Simulation summary

When chalcopyrite ZnGeSb2 (space group I-42d) is calculated with PET-OMat-S (machine-learned potential), the unit-cell volume (16 atoms) is 474.0 Å³. We ran r²SCAN on Ge1 Mn5 (space group No. 65) and found that its volume of the conventional unit cell (Z = 2) is 167.2 Å³ and its volume per atom is 13.93 Å³. When Ca2 Li2 O3 (space group No. 166) is calculated with r²SCAN, the unit cell volume (hexagonal axes, 21 atoms) is 239.4 Å³ and the volume per atom is 11.40 Å³. We ran r²SCAN on BaCuZn2 (space group Cmcm) and found that its cell volume is 363.6 Å³, its number of formula units Z is 4 and its volume per atom is 22.72 Å³. When fluorite-type SnO2 (space group Fm-3m) is calculated with LDA+U, the volume of the conventional unit cell is 126.9 Å³ and the number of atoms in the cell is 12. We ran PBEsol on Al1 As2 In6 P5 (space group No. 160) and found that its cell volume V (hexagonal axes) is 1067 Å³ and its number of atoms in the cell is 42. When La2Ni3 (space group P-3m1) is calculated with MS-B86bl, the cell volume (Z = 1) is 115.4 Å³. When Fe5 Ir4 (space group No. 139) is calculated with PET-OMat-S (machine-learned potential) (remark: not the ground state), the unit cell volume is 234.6 Å³, the number of formula units Z is 2 and the volume per atom is 13.03 Å³. When HfSiO4 (space group I41/amd) is calculated with PET-OMat-S+D3(BJ) (machine-learned potential), the unit-cell volume (24 atoms) is 259.6 Å³. When Co1 Ge2 Si6 W3 (space group No. 12) is calculated with PBE, the volume of the conventional unit cell (Z = 2) is 329.8 Å³. We ran r²SCAN on rock-salt caesium chloride and found that its cell volume (Z = 4) is 344.2 Å³. We ran PBEsol on Al5 Rh2 (space group No. 194) and found that its volume of the unit cell (28 atoms) is 420.8 Å³ and its volume per atom is 15.03 Å³. We ran r²SCAN on Li2Hg3ZnO4 (space group Pmm2) and found that its volume of the conventional unit cell (10 atoms) is 166.4 Å³. We ran PBEsol on La1 P1 Pd5 (space group No. 123) and found that its conventional cell volume is 116.3 Å³ and its number of atoms in the cell is 7. When CsCu4MgCoF18 (space group Pmmm) is calculated with r2SCAN+U, the unit-cell volume (25 atoms) is 346.8 Å³. We ran r2SCAN+rVV10 on Be1 Sn1 Te4 Tl2 (space group No. 121) and found that its cell volume V (Z = 2) is 491.2 Å³. We ran PBEsol on LaYAgCu (space group P4mm) and found that its volume of the unit cell (4 atoms) is 91.97 Å³. We ran PET-MAD (a learned potential that was trained on r2SCAN), at its own relaxed structure and not DFT's on pseudowollastonite-type strontium metasilicate and found that its cell volume V is 897.6 Å³ and its number of formula units Z is 12. When F6 Li1 P1 Rb2 (space group No. 225) is calculated with HSE06, the cell volume (Z = 4) is 578.8 Å³ and the volume per atom is 14.47 Å³. When F6 Fe1 Na1 Sr1 (space group No. 19) is calculated with r2SCAN+U, the cell volume V (Z = 4) is 518.0 Å³. We ran TPSS on P1 Pd1 Pt1 (space group No. 189) and found that its volume of the unit cell is 132.5 Å³ and its number of formula units Z is 3. When N2 Tl2 Zr3 (space group No. 164) is calculated with r²SCAN, the volume of the unit cell is 121.9 Å³ and the number of formula units Z is 1. When B2 Fe3 Mn1 (space group No. 42) is calculated with r2SCAN+rVV10, the unit cell volume (24 atoms) is 222.2 Å³. We ran r²SCAN on Cu (copper) and found that its conventional cell volume is 45.91 Å³ and its number of atoms in the cell is 4.